First-principles data

Task: estimate the r2SCAN disordered spins result for MAB phase Mn2AlB2 (Cmmm) (transition: Néel).
Answer: mean-field Néel temperature from disordered spins 1088 K